Crystal; Space group; Method; Remark; Result
F₆IrNaTl₂; Fm3̄m; r2SCAN; -; "Ir–F nearest-neighbor distance 2.02 Å; Na–F nearest-neighbor distance 2.24 Å; Tl–F nearest-neighbor distance 3.01 Å"
CuFe₂MnN; P4/mmm; r2SCAN; -; "N quadrupolar coupling constant CQ (absolute value) 0.321 MHz; highest pure quadrupole resonance frequency of nitrogen 0.241 MHz"
FeB; I41/amd; r2SCAN; -; "average Bader charge of Fe 0.56 e; average Bader charge of B -0.56 e"
ZrO₂ with a NiTi overlayer; -; r2SCAN; a learned potential made the glass; "Φm of the separated electrode 3.55 eV; work of separation W_sep without relaxation 3.80 J/m2"